{"compound": "LiCmPo2", "space_group": "R-3m", "method": "r²SCAN+rVV10", "effective hole mass parallel to the ab plane [m0]": 1.3, "hole effective mass along the c axis [m0]": 0.28}
{"compound": "C₁₅H₁₁Br₂N₃Zn", "space_group": "No. 15", "method": "r²SCAN+rVV10", "hole band mass in a direction inclined at 19° to [001] [m0]": 7.4, "effective mass of holes in the b direction [m0]": 8.3, "hole effective mass at 19° from the normal to the bc plane [m0]": 44}